Computed values

Task: estimate the r2SCAN meta-GGA result for the (100) surface of GaAl3N4 (space group Pmn21) (ending in GaAlN2 over Al2N2, from the bulk band edges).
Answer: E_vac − E_VBM 6.28 eV

Task: estimate the r2SCAN meta-GGA result for Gd6NpO12 (space group No. 148).
Answer: convex hull distance ΔE_hull 0.0 meV atom⁻¹, cohesive energy (E_coh) 6.97 eV/atom, ρ 8.21 g/cm³ and E_form (SOC) -3.695 eV/atom

Task: estimate the r2SCAN+U result for CsMg4Mn6O15 (space group Im-3m).
Answer: asymmetry parameter η of the Mn EFG tensor 0.00, size of the Mn NMR quadrupolar coupling C_Q 17.1 MHz and highest Mn NQR frequency 5.12 MHz

Task: estimate the r2SCAN meta-GGA result for SrCaZnSi3 (space group No. 69).
Answer: zz component of the Sr electric-field-gradient tensor in its principal axis system 0.42 ×10²¹ V/m², asymmetry parameter η of the Sr EFG tensor 0.37, size of the Sr NMR quadrupolar coupling C_Q 3.06 MHz, highest Sr NQR frequency 0.505 MHz, zz component of the Ca electric-field-gradient tensor in its principal axis system 0.47 ×10²¹ V/m² and asymmetry parameter η of the Ca EFG tensor 0.28

Q: What does r2SCAN+U give for K2Zn4Mn2Si4O15 (space group No. 44)?
A: The root-mean-square displacement of oxygen atoms along a at 298 K is 0.115 Å, the root mean square displacement (RMSD) of O along the crystallographic b axis at 298 K is 0.119 Å and the 298 K rms displacement ⟨u_c²⟩^(1/2) of oxygen atoms is 0.104 Å.

Q: What does HSE06 hybrid DFT give for Li3PtO4 (space group No. 13)?
A: The computed band gap is 1.00 eV.

Task: estimate the r2SCAN+rVV10 result for AgHg2InSe4 (space group No. 8) (remark: without LO-TO splitting).
Answer: top zone-centre optical mode 217 cm⁻¹

Q: What does PET-MAD-S 1.6 (machine-learned potential) give for CdZn4Se4Te (space group No. 160)?
A: The formation energy from the elements is -0.76 eV/atom.

Q: What does r2SCAN+rVV10 give for LiIn2AsSe2 (space group No. 119)?
A: The computed minimum direct band gap is 1.05 eV.

Task: estimate the r2SCAN meta-GGA result for ScCuAu2 (space group Pmmn).
Answer: 3d orbital population per Sc atom (occupied states) 2.0, Sc 3d-band center vs. E_F (occupied states) -2.71 eV, 3d orbital population per Cu atom (occupied states) 9.8, Cu 3d-band center vs. E_F (occupied states) -2.73 eV, 5d orbital population per Au atom (occupied states) 9.6 and Au 5d-band center vs. E_F (occupied states) -5.06 eV

Q: What does r2SCAN meta-GGA give for RuIr5 (space group P4/mmm)?
A: The color coordinate L* is 89, the colour parameter a* is 1, the CIE 1976 b* coordinate is 0.00 and the C* (CIELAB color) is 1.

Q: What does DD-RSH-CAM give for a Ti monovacancy in Ti2Ir2BiAs (space group No. 6) (on the 1b lattice site at 0.61, 0.5, 0.88) (remark: further charges may be stable)?
A: The (+/0) thermodynamic transition level above the valence band edge is 0.16 eV, the (+/0) thermodynamic transition level below the conduction band edge is 0.86 eV, the (0/-) thermodynamic transition level above the valence band edge is 0.18 eV, the (0/-) thermodynamic transition level below the conduction band edge is 0.84 eV, the (-/2-) thermodynamic transition level above the valence band edge is 0.24 eV and the (-/2-) thermodynamic transition level below the conduction band edge is 0.78 eV.

Task: estimate the r2SCAN+D3(BJ) result for MgCd3Hg2Se2Te4 (space group No. 1).
Answer: average volume per atom 32.2 Å^3/atom

Task: estimate the r2SCAN+rVV10 result for tetragonal Li2CN2 (213) covered by tetragonal Y2BiO2 (001).
Answer: closest atomic contact across the interface 2.41 Å and interface dipole Δ 1.48 eV

Task: estimate the r2SCAN+rVV10 result for the (10-1) surface of C13H14Cl2N2Pb (space group P21/m) (ending in Pb over 2 H).
Answer: surface relaxation Δz of the outer Pb atoms (relative to the slab center, outward positive) 0.03 Å

Q: What does r2SCAN meta-GGA give for neutral antisite P on the Al sublattice (site 1 of 4) in CdAl4P4Se (space group No. 160) (relative to the pure elements, supercell of 40 atoms)?
A: The energy of formation is 3.34 eV.

Q: What does r2SCAN+rVV10 give for KSnS3 (space group No. 2)?
A: The formation energy from the elements is -0.82 eV/atom.

Q: What does r2SCAN+rVV10 give for KErTe2 (space group R-3m)?
A: The 298 K rms displacement ⟨u_c²⟩^(1/2) of potassium atoms is 0.127 Å, the √⟨u_⊥c²⟩ of K at 298 K is 0.142 Å, the 298 K rms displacement ⟨u_c²⟩^(1/2) of erbium atoms is 0.112 Å, the √⟨u_⊥c²⟩ of Er at 298 K is 0.100 Å, the 298 K rms displacement ⟨u_c²⟩^(1/2) of tellurium atoms is 0.105 Å and the √⟨u_⊥c²⟩ of Te at 298 K is 0.103 Å.

Q: What does r2SCAN+D3(BJ) give for Ga4InN5 (space group No. 71)?
A: The formation energy from the elements is -0.15 eV/atom.

Q: What does r2SCAN+U shifted to the HSE06 gap give for vanadium(III) fluoride (VF3) (space group No. 14)?
A: The n(0) is 1.62, the high-frequency dielectric constant is 2.63, the n(589 nm) is 1.68, the double refraction at long wavelengths is 0.022, the birefringence at 589 nm is 0.025 and the Abbe value is 11.
In experiments on VF3 (R-3c), the refractive index is 1.536 (at 589 nm, middle principal value).

Q: What does r2SCAN meta-GGA give for Au2ZnSiS4 (space group I-4) (remark: without LO-TO splitting)?
A: The top zone-centre optical mode is 477 cm⁻¹.

Task: estimate the r2SCAN meta-GGA result for Pd8Sn2Sb (space group No. 71).
Answer: interband ε_2 at 3 eV 8.4 and interband ε_2 at 5 eV 6.2

Task: estimate the r2SCAN meta-GGA result for Ni3VSe4 (space group No. 215).
Answer: bulk modulus 43 GPa

Q: What does r2SCAN meta-GGA give for CuPtF6 (space group No. 2)?
A: The average volume per atom is 12.1 Å^3/atom.

Q: What does r2SCAN+D3(BJ)-ATM give for ZnN6 (space group No. 14) ((001) biaxial strain, ε = +1%)?
A: The average volume per atom is 13.7 Å^3/atom.

Task: estimate the r2SCAN meta-GGA result for (NH4)2S2O5 (space group No. 62).
Answer: E_g (r2SCAN, no SOC) 4.00 eV

Q: What does r2SCAN+U give for ZnMnAs2O7 (space group P21/c)?
A: The CBM effective mass is 0.36 m0.

Q: What does r2SCAN+D3(BJ) give for neutral antisite Se on the Mo sublattice in MoVS2Se2 (space group No. 187) (relative to the pure elements, supercell of 24 atoms)?
A: The energy of formation is 5.72 eV.

Task: estimate the r2SCAN+rVV10 shifted to the HSE06 gap result for RbPt2S3 (space group No. 164).
Answer: n(0) 2.70, high-frequency dielectric constant 7.29, n(589 nm) 3.11, double refraction at long wavelengths 0.592, birefringence at 589 nm 0.891 and E_onset (direct absorption, α = 1/μm) 2.32 eV

Q: What does r2SCAN + SOC give for electron carriers in Mg4P6N12S (space group No. 217)?
A: The (PF/τ)_max (300 K) is 2.8 ×10¹⁰ W/(m K² s), the (PF/τ)_max (600 K) is 7.5 ×10¹⁰ W/(m K² s) and the (PF/τ)_max (900 K) is 18 ×10¹⁰ W/(m K² s).

Q: What does PET-OMAD-S (machine-learned potential) give for tetragonal diplatinum silicide (remark: doubtful)?
A: The lowest zone-centre optic mode frequency (negative when imaginary) is 161.7 cm⁻¹.

Q: What does r2SCAN+U give for NiAuF6 (space group No. 148)?
A: The formation energy from the elements is -1.51 eV/atom.